Computed values

Q: What does r²SCAN give for CeCuSe$_{2}$ (P2$_{1}$/c, No. 14)?
A: The E$_{form}$ is -1.5 eV atom⁻¹.

Q: What does r²SCAN give for La$_{2}$ZnO$_{2}$Cl$_{4}$ (P-4m2, No. 115)?
A: The E$_{form}$ is -2.8 eV atom⁻¹.

Q: What does PET-OMat-S (machine-learned potential) give for ordered Sc$_{0.5}$In$_{0.5}$N (P4/mmm, No. 123) (superlattice period 1 + 1)?
A: The E$_{form}$ is -0.8 eV atom⁻¹.

Task: estimate the r2SCAN+U result for KVTeO$_{6}$ (Ima2, No. 46).
Answer: E$_{form}$ -1.9 eV atom⁻¹

Q: What does r2SCAN+D3 give for Cu$_{2}$SiSe$_{3}$ (Cc, No. 9)?
A: The E$_{form}$ is -0.3 eV atom⁻¹.

Q: What does r2SCAN+U give for CrVO$_{4}$ (C2, No. 5)?
A: The E$_{form}$ is -2.3 eV atom⁻¹.

Task: estimate the PBE result for BeSO$_{4}$ (I-4, No. 82).
Answer: E$_{form}$ -1.8 eV atom⁻¹
Experimentally, it has a formation enthalpy of -1205 kJ/mol (298 K).

Q: What does PBE give for NaCaCd$_{2}$ (Fm-3m, No. 225)?
A: The E$_{form}$ is -0.2 eV atom⁻¹.